[r2SCAN + SOC] cubic Ca3AsN, electrons in the conduction band (remark: The undoped crystal's own electrons and holes change the coefficient by 10 μV/K or more up to 10¹⁸ per cm³ at 900 K, and the second set's often at heavier doping and lower temperature too. Those values hang on the gap, and on giving electrons and holes the same relaxation time. r2SCAN usually makes a gap too narrow. HSE06 gives these bands a gap of 1.44 eV): Seebeck coefficient S at T = 600 K and doping concentration 1e+18 cm⁻³ = -530 μV/K, Seebeck coefficient S at T = 600 K and doping concentration 1e+19 cm⁻³ = -334 μV/K, Seebeck coefficient S at T = 600 K and doping concentration 1e+20 cm⁻³ = -154 μV/K, Seebeck coefficient S at T = 600 K and doping concentration 1e+21 cm⁻³ = -48 μV/K
[r2SCAN meta-GGA] MnCu7 intermetallic (Fm-3m, No. 225), (110) slab, terminated by MnCu3 over 4 Cu: workfunction = 4.06 eV